{"formula": "2H-AlCuO2", "xc": "r²SCAN, quasi-harmonic to first order, at constant pressure, with the electrons' part, if any", "heat capacity at constant pressure at 300 K (r2SCAN) [J/(mol K)]": 71.2}
{"formula": "orthorhombic GeNi", "sg": "Pnma", "xc": "r²SCAN, quasi-harmonic to first order, at constant pressure, with the electrons' part, if any", "heat capacity at constant pressure at 300 K (r2SCAN) [J/(mol K)]": 48.0}
{"formula": "Mo3RhTa4", "sg": "Pmmm", "xc": "r²SCAN, quasi-harmonic to first order, at constant pressure, with the electrons' part, if any", "heat capacity at constant pressure at 300 K (r2SCAN) [J/(mol K)]": 192.8}
{"formula": "C3Cr2Hf2", "sg": "C2/m", "xc": "r²SCAN, quasi-harmonic to first order, at constant pressure, with the electrons' part, if any", "heat capacity at constant pressure at 300 K (r2SCAN) [J/(mol K)]": 133.0}
{"formula": "DyYbMg6", "sg": "P4/mmm", "xc": "r²SCAN, quasi-harmonic to first order, at constant pressure, with the electrons' part, if any", "heat capacity at constant pressure at 300 K (r2SCAN) [J/(mol K)]": 196.8}
{"formula": "CaMg15O16", "sg": "Cmmm", "xc": "r²SCAN, quasi-harmonic to first order, at constant pressure, with the electrons' part, if any", "heat capacity at constant pressure at 300 K (r2SCAN) [J/(mol K)]": 611}
{"formula": "Cu3Ge3Nd2Zn3", "sg": "P-62m", "xc": "r²SCAN, quasi-harmonic to first order, at constant pressure, with the electrons' part, if any", "heat capacity at constant pressure at 300 K (r2SCAN) [J/(mol K)]": 274}
{"formula": "K2MnSe2", "sg": "Ibam", "xc": "r²SCAN+rVV10, quasi-harmonic to first order, at constant pressure, with the electrons' part, if any", "heat capacity at constant pressure at 300 K (r2SCAN) [J/(mol K)]": 123.0}
{"formula": "O4RuSr", "sg": "I41/a", "xc": "r²SCAN, quasi-harmonic to first order, at constant pressure, with the electrons' part, if any", "heat capacity at constant pressure at 300 K (r2SCAN) [J/(mol K)]": 119.4}
{"formula": "ordered Sc0.25Al0.75N", "sg": "Cm", "xc": "r²SCAN, quasi-harmonic to first order, at constant pressure, with the electrons' part, if any", "heat capacity at constant pressure at 300 K (r2SCAN) [J/(mol K)]": 32.4}
{"formula": "CaPd3O6", "sg": "Cmmm", "xc": "r²SCAN, quasi-harmonic to first order, at constant pressure, with the electrons' part, if any", "heat capacity at constant pressure at 300 K (r2SCAN) [J/(mol K)]": 188}
{"formula": "Ag6Cu2Si2Zn3", "sg": "Pmma", "xc": "r²SCAN, quasi-harmonic to first order, at constant pressure, with the electrons' part, if any", "heat capacity at constant pressure at 300 K (r2SCAN) [J/(mol K)]": 325}
{"formula": "Si2ON2", "sg": "Cmc21", "xc": "r²SCAN, quasi-harmonic to first order, at constant pressure, with the electrons' part, if any", "heat capacity at constant pressure at 300 K (r2SCAN) [J/(mol K)]": 68.0}
{"formula": "HgSSeZn", "sg": "R3m", "xc": "r²SCAN, quasi-harmonic to first order, at constant pressure, with the electrons' part, if any", "heat capacity at constant pressure at 300 K (r2SCAN) [J/(mol K)]": 94.8}
{"formula": "cubic Laves phase Co2Hf", "xc": "r²SCAN, quasi-harmonic to first order, at constant pressure, with the electrons' part, if any", "heat capacity at constant pressure at 300 K (r2SCAN) [J/(mol K)]": 72.0}
{"formula": "B3O6Tb", "sg": "Pca21", "xc": "r²SCAN, quasi-harmonic to first order, at constant pressure, with the electrons' part, if any", "heat capacity at constant pressure at 300 K (r2SCAN) [J/(mol K)]": 133}
{"formula": "Co2MnSc", "sg": "Fm-3m", "xc": "r²SCAN, quasi-harmonic to first order, at constant pressure, with the electrons' part, if any", "heat capacity at constant pressure at 300 K (r2SCAN) [J/(mol K)]": 96.0}
{"formula": "NaCl-type SbY", "xc": "r²SCAN, quasi-harmonic to first order, at constant pressure, with the electrons' part, if any", "heat capacity at constant pressure at 300 K (r2SCAN) [J/(mol K)]": 49.2}
{"formula": "Fe2Ni3", "sg": "I4/mmm", "xc": "r²SCAN, quasi-harmonic to first order, at constant pressure, with the electrons' part, if any", "heat capacity at constant pressure at 300 K (r2SCAN) [J/(mol K)]": 119.5}
{"formula": "CuNaSr", "sg": "P-3m1", "xc": "r²SCAN, quasi-harmonic to first order, at constant pressure, with the electrons' part, if any", "heat capacity at constant pressure at 300 K (r2SCAN) [J/(mol K)]": 75.9}
{"formula": "ordered Ge0.1875Si0.8125", "sg": "P1", "xc": "r²SCAN, quasi-harmonic to first order, at constant pressure, with the electrons' part, if any", "heat capacity at constant pressure at 300 K (r2SCAN) [J/(mol K)]": 20.4}
{"formula": "Fe2Mn3Si3", "sg": "P63/mcm", "xc": "r²SCAN, quasi-harmonic to first order, at constant pressure, with the electrons' part, if any", "heat capacity at constant pressure at 300 K (r2SCAN) [J/(mol K)]": 180.0}
{"formula": "Hf2N3Sc", "sg": "Immm", "xc": "r²SCAN, quasi-harmonic to first order, at constant pressure, with the electrons' part, if any", "heat capacity at constant pressure at 300 K (r2SCAN) [J/(mol K)]": 119.4}
{"formula": "Fe2W", "sg": "P63/mmc", "xc": "r²SCAN, quasi-harmonic to first order, at constant pressure, with the electrons' part, if any", "heat capacity at constant pressure at 300 K (r2SCAN) [J/(mol K)]": 70.2}
{"formula": "HfSiO4", "sg": "I41/amd", "xc": "r²SCAN, quasi-harmonic to first order, at constant pressure, with the electrons' part, if any", "heat capacity at constant pressure at 300 K (r2SCAN) [J/(mol K)]": 100.2}
{"formula": "Al2O5Zr", "sg": "Pmmn", "xc": "r²SCAN, quasi-harmonic to first order, at constant pressure, with the electrons' part, if any", "heat capacity at constant pressure at 300 K (r2SCAN) [J/(mol K)]": 136.8}
{"formula": "Al5Au3Mg", "sg": "Imm2", "xc": "r²SCAN, quasi-harmonic to first order, at constant pressure, with the electrons' part, if any", "heat capacity at constant pressure at 300 K (r2SCAN) [J/(mol K)]": 212.4}
{"formula": "BaLa2O4", "sg": "Fd-3m", "xc": "r²SCAN+rVV10, quasi-harmonic to first order, at constant pressure, with the electrons' part, if any", "heat capacity at constant pressure at 300 K (r2SCAN) [J/(mol K)]": 155.4}
{"formula": "zircon-type BNbO4", "xc": "r²SCAN, quasi-harmonic to first order, at constant pressure, with the electrons' part, if any", "heat capacity at constant pressure at 300 K (r2SCAN) [J/(mol K)]": 90.0}
{"formula": "Mg3V2O8", "sg": "Cmce", "xc": "r²SCAN+rVV10, quasi-harmonic to first order, at constant pressure, with the electrons' part, if any", "heat capacity at constant pressure at 300 K (r2SCAN) [J/(mol K)]": 233}
{"formula": "Zn2TiO4", "sg": "P4322", "xc": "r²SCAN, quasi-harmonic to first order, at constant pressure, with the electrons' part, if any", "heat capacity at constant pressure at 300 K (r2SCAN) [J/(mol K)]": 139.3, "measured": "Zn2TiO4 (Fd-3m): heat capacity = 32.821 cal/(mol K) (298 K)"}
{"formula": "B2 CoFe", "xc": "r²SCAN, quasi-harmonic to first order, at constant pressure, with the electrons' part, if any", "heat capacity at constant pressure at 300 K (r2SCAN) [J/(mol K)]": 45.8}